| Formula | Space group | System | Functional | Remark | Result |
|---|---|---|---|---|---|
| orthorhombic YGaS3 | #40 | antisite S on the Ga sublattice | r2SCAN+rVV10 with HSE06 band edges | further charges may be stable | ZPL (e⁻ capture at q = 0) 1.76 eV; reorganization energy for electron capture by the q = 0 defect 0.64 eV; average phonon energy for electron capture in charge state 0 28 meV; lower-bound estimate of the Huang–Rhys parameter S for electron trapping in charge state 0 22.4; classical barrier for electron capture by multiphonon emission at a center of charge 0 0.50 eV; peak photon energy emitted if electron capture by the 0 charge state is radiative 1.13 eV |
| orthorhombic Mg14CrZn | #38 | - | r2SCAN meta-GGA | - | highest spin moment in any atom-centred sphere 4.03 Bohr magnetons |